With PET-OMAD-S (machine-learned potential), we obtain for In5B2Sb3As4 (space group R3m, No. 160) a cell volume V (hexagonal axes) of 1097 Å³ and a number of formula units Z of 3. Calculations on CaLaNiO4 (space group I4mm) with r²SCAN yield a unit-cell volume of 172.1 Å³, a number of atoms in the cell of 14 and a volume per atom of 12.29 Å³.